r2SCAN with HSE06 band edges gives Ta on Li's site in LiTa3O8 (C2/c) (remark: further charges may be stable) an emission width at 300 K (hole capture at charge +3) of 0.57 eV.
r2SCAN+U+rVV10 predicts that monoclinic FeO6Sb3 (Pc) has a formation energy of -1.5 eV per atom.
r2SCAN+rVV10 gives an Au(110)/BiInO3(010) stack, coincidence cell 2 (remark: this method failed a lab check: work of separation) a work of separation of 1.12 J/m².
r2SCAN meta-GGA gives trigonal BaO8P2Sb (P-3) a mean Bader charge (Ba) of 1.71 e, a mean Bader charge (Sb) of 2.62 e, a mean Bader charge (P) of 3.86 e and a mean Bader charge (O) of -1.51 e.
r2SCAN meta-GGA predicts that non-crystalline ZrNbTa (atomic ratio Zr:Nb:Ta = 50:29:21) (remark: a learned potential made the glass; some cells are partly ordered) has a harmonic heat capacity (500 K) of 0.222 J/(g K) and a harmonic heat capacity (600 K) of 0.223 J/(g K).
r2SCAN meta-GGA predicts that hexagonal La2Ni12P7 (P-6) has a states at the Fermi level per eV per atom of its element (La 5d) of 0.38, a states at the Fermi level per eV per atom of its element (La 4f) of 0.050, a states at the Fermi level per eV per atom of its element (Ni 3d) of 0.50 and a states at the Fermi level per eV per atom of its element (P 3p) of 0.26.
r2SCAN meta-GGA gives triclinic N17O7Zr16 (P1) a formation energy of -2.3 eV per atom.
r2SCAN shifted to the HSE06 gap gives monoclinic Na5O4Rh (C2/m) a refractive index at 589 nm (at 32° from c) of 1.81, a refractive index at 589 nm (at 52° from a) of 2.12 and a refractive index at 589 nm (at 14° from b) of 2.39.
r2SCAN meta-GGA gives cubic HfNi4Pd (F-43m) a reflectance (450 nm) of 53 %, a reflectance (550 nm) of 59 %, a reflectance (633 nm) of 65 % and a reflectance (650 nm) of 66 %.
r2SCAN+rVV10 predicts that amorphous Hf38Zr29La21Al12 oxide (remark: a learned potential made the glass) has a mean Born charge (Al) of 2.97 e, a mean Born charge (Hf) of 4.86 e, a mean Born charge (La) of 4.22 e, a mean Born charge (O) of -2.47 e and a mean Born charge (Zr) of 4.99 e.
r2SCAN meta-GGA predicts that hexagonal Ca3O3S4V2 (P6_3) (at T = 600 K) has a frequency below which heat is carried in 100 nm grains (50%) of 53 cm-1 and a frequency below which heat is carried in 100 nm grains (90%) of 214 cm-1.
r2SCAN meta-GGA predicts that Mg3Pd4Au (Pmmm) has a unscreened plasma energy of free electrons of 5.42 eV, a least unscreened plasma energy over polarisations of 4.69 eV, a plasmonic quality −ε1/ε2 at 633 nm of 0.53, a sunlight absorbed by an opaque piece of 33 %, a daylight through a 10 nm film of 29 % and a width of hyperbolic range of 0.00 eV.
HSE06 hybrid DFT predicts that a pair made of C on the Si site and a F-on-C substitution in 4H-silicon carbide has a transition level above valence band (+3/+2) of 0.89 eV, a transition level below conduction band (+3/+2) of 2.25 eV, a transition level above valence band (+2/+1) of 1.77 eV, a transition level below conduction band (+2/+1) of 1.37 eV, a transition level above valence band (+1/0) of 1.97 eV and a transition level below conduction band (+1/0) of 1.17 eV.
MACE-MPA-0 (machine-learned potential) gives an isolated sheet of CoFeIP (biaxial strain ε∥ = +1%) an energy relative to the unstrained cell of 1.214 meV/atom and a mean in-plane stress, positive in tension of 0.563 N/m.
r2SCAN+rVV10 predicts that amorphous B44N30H18C8 at 1.921 g/cm³ (remark: a learned potential made the glass) has a Young's modulus of 141.378 GPa, a mean coordination of 3.236, a mean bond length of 1.503 Å, a formation energy of -0.543 eV/atom and a pressure of 1.246 GPa.
PBEsol+DMFT gives triclinic MnSe8Sn2V (P-1) (remark: not the ground state) a largest lasting moment of a d shell in the paramagnet of 3.269 μB and a largest instantaneous moment of a d shell of 3.487 μB.
PET-OMat-S (machine-learned potential) gives hexagonal AlC2GaTa4 (P-6m2) (remark: without LO-TO splitting) a highest zone-center phonon frequency of 661 cm⁻¹.
DFT (PBEsol) gives rhombohedral RhTa (R-3m) a volume of 16 Å³ per atom.
r2SCAN meta-GGA gives orthorhombic HfMnSi (Pnma) a calculated band gap of 0.0 eV.
PBEsol+DMFT gives a Fe-on-Co substitution (site 2 of 2) in tetragonal Co4CuPt5 (P4/mmm) (25% Fe-doped) a largest lasting moment of a d shell in the paramagnet of 2.709 μB and a largest instantaneous moment of a d shell of 2.911 μB.
HISS predicts that rhombohedral La4Sn3 (R-3) has a volume of 34 Å³ per atom.
r2SCAN+U gives triclinic FeIn2O6Sn (P1) a volume of 12 Å³ per atom.
r2SCAN meta-GGA gives monoclinic F7Rb2Re (C2/c) a mean spins with what they induce (Re) of 2 μB.
HSE06 hybrid DFT gives orthorhombic BiLiRb2 (Cmcm) (-2% isotropic strain within the (001) plane) (remark: without LO-TO splitting) a highest zone-center phonon frequency of 419 cm⁻¹.